Ag1 Cu3 Te4 Ti1 (space group I222), ε_biax = -0.8% in the (001) plane / GLLB-SC / hole mass (harmonic mean over directions): 0.912 m_e
(In0.25Sc0.75)2O3 (space group Ia-3), random mixed crystal / HSE06 / calculated band gap: 5.09 eV